Calculated properties

crystal  method  remark  result
Ti2AlN(0001) [P6_3/mmc]/CdAs2(100) [I4_122] stack  r2SCAN+rVV10  this method failed a lab check: work of separation  work of interfacial separation 3.66 J/m2
Hf3Te2(001) [I4/mmm]/ZrSi2(010) [Cmcm] stack  r2SCAN+rVV10  -  work of interfacial separation 1.84 J/m2; shortest distance across the interface 2.95 Å; work function difference (Hf3Te2 minus ZrSi2) 0.787 eV
AgInS2(101) [I-42d]/CuAlSe2(103) [I-42d] stack  r2SCAN+rVV10  -  work of interfacial separation 0.715 J/m2; shortest distance across the interface 2.22 Å; interface dipole potential 0.223 eV
PbSe(100) [Fm-3m]/FeSi(100) [P2_13] stack  r2SCAN+rVV10  -  work of interfacial separation 1.61 J/m2; shortest distance across the interface 2.38 Å; interface dipole potential -0.30 eV
Au(110) [Fm-3m]/Sr2PdO3(001) [Immm] stack  r2SCAN+rVV10  this method failed a lab check: work of separation  work of interfacial separation 1.12 J/m2
In(101) [I4/mmm]/Al(111) [Fm-3m] stack  r2SCAN+rVV10  -  work of interfacial separation 1.18 J/m2; shortest distance across the interface 2.86 Å; work function difference (In minus Al) -0.132 eV
Ta(110) [Im-3m]/Sb2Te3(0001) [R-3m] stack  r2SCAN+rVV10  this method failed a lab check: work of separation  work of interfacial separation 2.72 J/m2
Ag2SiS3(001) [P2_1/c]/NaF(100) [Fm-3m] stack  r2SCAN+rVV10  -  work of interfacial separation 0.327 J/m2; shortest distance across the interface 2.42 Å; interface dipole potential 0.590 eV
SnTe(100) [Fm-3m]/KBr(100) [Fm-3m] stack  r2SCAN+rVV10  -  work of interfacial separation 0.328 J/m2; shortest distance across the interface 3.48 Å; interface dipole potential 0.917 eV
Ge2ON2(110) [Cmc2_1]/Ta3N5(110) [Cmcm] stack  r2SCAN+rVV10  -  work of interfacial separation 1.80 J/m2; shortest distance across the interface 1.82 Å; interface dipole potential 0.60 eV
Zn2PN3(100) [Cmc2_1]/CdCN2(01-12) [R-3m] stack  r2SCAN+rVV10  -  work of interfacial separation 0.847 J/m2; shortest distance across the interface 2.11 Å; interface dipole potential 0.524 eV
Cr3Si(100) [Pm-3n]/BiOI(001) [P4/nmm] stack  r2SCAN+rVV10  this method failed a lab check: work of separation  work of interfacial separation 0.59 J/m2
CuZn(110) deposited on BaF2(111) (fluorite type)  r2SCAN+rVV10  this method failed a lab check: a work of adhesion's change between two substrates  work of separation (WoS) 0.41 J/m2; adhesion energy Wad (capped at twice the metal's surface energy) 0.41 J/m2; wetting angle θ 138 °
RuAl(110) deposited on Mo-terminated SrMoO3(001) (cubic perovskite type)  r2SCAN+rVV10  this method failed its lab check  work of separation (WoS) 2.27 J/m2; adhesion energy Wad (capped at twice the metal's surface energy) 2.27 J/m2; wetting angle θ 99 °
NbN(10-10) [P-6m2]/Ru2B3(10-12) [P6_3/mmc] stack  r2SCAN+rVV10  -  work of interfacial separation 2.81 J/m2; shortest distance across the interface 1.45 Å; work function difference (NbN minus Ru2B3) 0.22 eV
MnBi(10-10) [P6_3/mmc]/As2Se3(010) [P2_1/c] stack  r2SCAN+rVV10  this method failed a lab check: work of separation  work of interfacial separation 0.85 J/m2
InGaAs2(100) [P-4m2] [zincblende (110)]/ScAlN2(110) [Pmc2_1] [wurtzite (10-10)] stack, lattice match 3  r2SCAN+rVV10  -  work of interfacial separation 1.16 J/m2; shortest distance across the interface 2.19 Å; interface dipole potential 1.62 eV
Pnma SrHfO3(010) on Im-3 IrAs3(100)  r2SCAN+rVV10  -  work of interfacial separation 0.92 J/m2; shortest distance across the interface 1.84 Å; interface dipole potential -2.77 eV
CaHBr(001) [P4/nmm]/SrNb2O6(010) [P2_1/c] stack  r2SCAN+rVV10  -  work of interfacial separation 0.339 J/m2; shortest distance across the interface 2.87 Å; interface dipole potential 0.0573 eV
CdSe(110) [F-43m]/GeO2(110) [P4_2/mnm] stack  r2SCAN+rVV10  -  work of interfacial separation 0.924 J/m2; shortest distance across the interface 2.24 Å; interface dipole potential -1.04 eV
Zn3P2(001) [P4_2/nmc]/Ge(100) [Fd-3m] stack  r2SCAN+rVV10  -  work of interfacial separation 1.35 J/m2; shortest distance across the interface 2.38 Å; interface dipole potential -0.770 eV
SrBi2O4(100) [C2/m]/MgO(100) [Fm-3m] stack, lattice match 2  r2SCAN+rVV10  -  work of interfacial separation 0.402 J/m2; shortest distance across the interface 2.30 Å; interface dipole potential -0.246 eV
I4/mcm Ta2Ni(101) on Fddd SrN6(011)  r2SCAN+rVV10  this method failed a lab check: work of separation  work of interfacial separation 3.89 J/m2
Ti3InN(111) [Pm-3m]/BiTaO4(010) [Pnna] stack  r2SCAN+rVV10  this method failed a lab check: work of separation  work of interfacial separation 2.08 J/m2
Ag(110) [Fm-3m]/La2BiO2(101) [I4/mmm] stack  r2SCAN+rVV10  -  work of interfacial separation 1.18 J/m2; shortest distance across the interface 2.52 Å; work function difference (Ag minus La2BiO2) 0.826 eV
ZrS2(0001) [P-3m1]/CdTe(110) [F-43m] stack  r2SCAN+rVV10  -  work of interfacial separation 0.19 J/m2; shortest distance across the interface 3.54 Å; interface dipole potential 0.13 eV
Pt3Ge(112) [I4/mcm]/ZnGeAs2(110) [I-42d] stack  r2SCAN+rVV10  this method failed a lab check: work of separation  work of interfacial separation 1.97 J/m2
P213 PtAl(100) on Pnma SrY2O4(001)  r2SCAN+rVV10  this method failed a lab check: work of separation  work of interfacial separation 1.58 J/m2
TmOI(001) [P4/nmm]/Ga2O3(100) [C2/m] stack  r2SCAN+rVV10  -  work of interfacial separation 0.28 J/m2; shortest distance across the interface 3.43 Å; interface dipole potential -0.15 eV
I-42d CuInTe2(110) on Fm-3m Mg2Si(110)  r2SCAN+rVV10  -  work of interfacial separation 1.35 J/m2; shortest distance across the interface 2.34 Å; interface dipole potential 0.48 eV
SnF3(100) [Fm-3m]/HoNiSb(100) [F-43m] stack  r2SCAN+rVV10  -  work of interfacial separation 1.05 J/m2; shortest distance across the interface 2.22 Å; interface dipole potential 0.948 eV
Fe(111) [Im-3m]/BAs(111)B [F-43m] stack, lattice match 2  r2SCAN+rVV10  this method failed a lab check: work of separation  work of interfacial separation 3.39 J/m2